Calculated properties

1. triclinic KAlAs2O7 [P-1], at 300 K: r2SCAN cubic anharmonicity of the forces at classical thermal amplitudes as a percentage of the harmonic term 14, 100 × τ_4ph⁻¹/τ_total⁻¹ for heat-carrying modes 16, off-diagonal contribution to lattice thermal conductivity in percent 23
2. tetragonal ScMn4P2(001) surface [P42/mnm], 9.1 Å film: LDA (remark: doubtful) vacuum work function 4.30 eV
3. tetragonal CaZnIn5 [P4/mmm]: rSCAN computed bandgap energy 0.00 eV
4. monoclinic Sr2Rh2Sn3 [C2/m]: r2SCAN imaginary part of the interband dielectric function at 3 eV 12, imaginary part of the interband dielectric function at 5 eV 6.9
5. orthorhombic Rb2PdN2O4Cl2 [Cmce]: r2SCAN computed widest band gap in the vicinity of the Fermi level 1.987 eV, computed energy separation between the highest filled and lowest empty states 1.987 eV
6. orthorhombic W2O3(PO4)2 [Pnma]: r2SCAN+U enthalpy of formation -2.28 eV per atom
7. Cu2NiPS4 [I-4]: r2SCAN asymptotic Curie temperature -33 K
8. FeNi3 [Pnma]: r2SCAN number of 3d electrons per iron atom in filled states 6.6, occupied Fe 3d band center relative to the Fermi level -3.36 eV, number of 3d electrons per nickel atom in filled states 8.8, occupied Ni 3d band center relative to the Fermi level -2.37 eV
9. tetragonal Y3In2Al [P4/mmm]: r2SCAN intraband plasma frequency 3.54 eV, root mean square (RMS) electron velocity on the Fermi surface 5.32 ×10⁵ m/s, ρλ 23.3 ×10⁻¹⁶ Ω m², minimum plasma frequency 2.99 eV, maximum plasma energy ħω_p 3.78 eV, product of resistivity and electron mean free path along the most favourable axis 21.1 ×10⁻¹⁶ Ω m²
10. monoclinic La5Se6 [C2/m]: r2SCAN+rVV10 NN La–Se separation 3.01 angstrom
11. orthorhombic ZnScCrS4 [Imma], at 600 K: r2SCAN lattice thermal conductivity κL 5.4 W m-1 K-1, kL (no isotope scattering) 5.4 W m-1 K-1, phonon thermal conductivity for a grain size of 100 nm 3.0 W m-1 K-1, phonon thermal diffusivity 2.6 mm²/s, CV 2.09 MJ/(m³ K), heat-capacity-weighted mean anharmonic linewidth relative to frequency (%) 2.7
12. Nb2CSe2, substitutional P impurity at the C site (P_C) in a sheet, 1 in 9: SG4 vacuum work function 4.88 eV
13. tetragonal LaMn2Si2C [P4/mmm], spins ferromagnetic: LDA (VWN) electronic density of states near the Fermi level (within about 0.4 eV) 0.733 states/eV per atom, degree of spin polarisation around EF -1.75 %, maximum local spin moment 0.067 μB
14. monoclinic Y5PTe5 [C2/m]: r2SCAN+rVV10 computed bandgap energy 0.00 eV
15. monoclinic Ru5Rh(100) surface [C2/m], 14.1 Å film: r2SCAN ⟨dNN⟩ 2.588 angstrom, z_max − z_min of the slab's atomic positions 13.47 angstrom, shortest interatomic distance d_min 2.478 angstrom
16. B2CS [I-42d], holes: r2SCAN with spin–orbit coupling maximum power factor divided by relaxation time at room temperature 8.4 ×10¹⁰ W/(m K² s), maximum power factor divided by relaxation time at 600 K 28 ×10¹⁰ W/(m K² s), maximum power factor divided by relaxation time at 900 K 58 ×10¹⁰ W/(m K² s)